DFT results

La3ZnBr3 (space group Pm-3m); r2SCAN; computed band gap 0.00 eV
3C-SiC, (001) biaxial strain, ε = -2.4%; GW (G0W0 from PBE); computed band gap 1.98 eV [experimental value: unstrained SiC (3C, F-43m): band gap 2.36 eV (298 K)]
B1 PbS, (001) biaxial strain, ε = +2.4%; B3LYP; computed band gap 1.58 eV [experimental value: unstrained PbS (Fm-3m): band gap 0.4 eV (bulk)]
ordered Cd0.5Zn0.5S (space group P-4m2), pressurized to 0.5 GPa; PBEsol; computed band gap 1.40 eV
Pb(OH)2 (space group P-3m1); r2SCAN+rVV10; computed band gap 1.36 eV
Hg3W7P2S12 (space group P-6); HSE06; computed band gap 1.82 eV
zincblende MgS; evGW0; computed band gap 5.82 eV
C (space group Fd-3m); r2SCAN+D3; computed band gap 4.37 eV [experimental value: band gap 5.6 eV (diamond, 0 K)]
SrIrAs (space group P213); HSE06; computed band gap 0.00 eV
Sr2(PO4)I (space group P21/c); evGW0; computed band gap 7.07 eV
DyBiOS2 (space group P4/nmm); HSE06 (remark: 4f levels left out); computed band gap 1.15 eV
dolomite CaMgC2O6; HSE06@PBE; computed band gap 7.27 eV